Calculated properties

At the r2SCAN+U level, the lithium vanadium fluoride Li₄VF₇ (space group #216) shows a net magnetic moment of 2.00 μB per formula unit.